Computed values

| crystal | symmetry | measured | method | CV at 50 K [J/(mol K)] | CV at 100 K [J/(mol K)] | CV at 200 K [J/(mol K)] | CV at 298 K [J/(mol K)] | CV at 600 K [J/(mol K)] | CV at 1000 K [J/(mol K)] |
|---|---|---|---|---|---|---|---|---|---|
| caesium uranyl chloride (Cs2UO2Cl4) | No. 12 | - | r2SCAN+rVV10 | 99.0 | 153.9 | 190.8 | 203.4 | 216.9 | 221.4 |
| RbMg₄Sb₃ | No. 123 | - | r2SCAN+rVV10 | 77.6 | 135.2 | 177.6 | 188.8 | 196.8 | 198.4 |
| ilmenite cadmium metatitanate (CdTiO3) | No. 148 | CdTiO3 (phase not stated): heat capacity = 98.5 J/(mol K) (298 K) | r²SCAN | 15.5 | 40.5 | 78.0 | 97.0 | 116.5 | 121.5 |
| Gd₃CuGeS₇ | No. 173 | - | r²SCAN | 77 | 166 | 246 | 272 | 292 | 296 |
| BaNi3FeO8 | C2/m | - | r2SCAN+U | 31 | 77 | 174 | 235 | 296 | 315 |
| SmRhO3 | Pnma | - | r²SCAN | 15.5 | 41.0 | 78.0 | 97.5 | 116.5 | 121.5 |
| C₇H₂NBr₂Cl | No. 11 | - | r2SCAN+rVV10 | 53 | 90 | 138 | 173 | 240 | 280 |
| BaTaF₇ | No. 11 | - | r²SCAN | 53.1 | 99.0 | 158.4 | 187.2 | 213.3 | 220.5 |
| CoZr₂S₄ | No. 8 | - | r²SCAN | 30.8 | 83.3 | 137.9 | 156.1 | 169.4 | 172.9 |
| Mg₆MnSe₈ | No. 225 | - | r²SCAN | 99 | 234 | 328 | 352 | 369 | 372 |
| Y₂CoGeO₆ | No. 14 | - | r2SCAN+U | 22 | 73 | 153 | 193 | 233 | 243 |
| NiBi3 | Pnma | - | r2SCAN+rVV10 | 62.8 | 85.2 | 95.6 | 97.6 | 99.2 | 99.6 |